First-principles data

NaOCN (Cm, No. 8), no spin by r2SCAN meta-GGA => computed smallest direct gap 5.30 eV
LiAlF4 (C2/c) by r2SCAN meta-GGA => E_above_hull 13 meV/atom, cohesive energy E$_{c}$ 5.09 eV atom⁻¹, volumetric mass density 2.59 g/cc
SrRuTeO6 (P312), -0.8% uniaxial strain along [0001] by HSE06 hybrid DFT => lowest zone-center optical phonon frequency (negative if imaginary) 121.7 1/cm
AlHf$_{4}$C$_{2}$S (P$\bar{6}$m2, No. 187) by r2SCAN meta-GGA => heat of formation -1.13 eV atom⁻¹
magnesium zinc sulfide (Mg$_{2}$ZnS$_{3}$) (Cmc2$_{1}$, No. 36) by DD-r2SCANH with spin-orbit coupling => lowest direct band-to-band transition energy minus band gap in DD-r2SCANH 0.00 eV
In$_{2}$SeS (P$\bar{6}$m2, No. 187), +2% biaxial strain in the (0001) plane by DFT-LDA => mean atomic volume 26.9 A^3/atom
V-Pt-Ga compound V$_{6}$PtGa (Amm2, No. 38) by r2SCAN meta-GGA => magnetization 0.006 T, Fermi-level spin polarization 3 %
Ag-Zn-Ga compound AgZn$_{7}$Ga$_{4}$ (P$\bar{3}$m1, No. 164) by r2SCAN meta-GGA => electronic DOS at the Fermi energy 0.28 per eV per atom
IrPO$_{2}$F$_{6}$ (Cmmm, No. 65) by MS1 (remark: doubtful: it includes the strain energy of another functional's geometry) => heat of formation -1.30 eV atom⁻¹
potassium protactinium plutonium selenide (K$_{2}$Pa$_{2}$PuSe$_{6}$) (C2/m, No. 12) by r2SCAN+rVV10 => computed band gap with SOC 0.00 eV
Li3UN3 (I4mm) by r2SCAN meta-GGA => bulk elastic modulus 81 GPa
inverse trirutile WCr$_{2}$O$_{6}$ by r2SCAN+U => heat of formation -2.32 eV atom⁻¹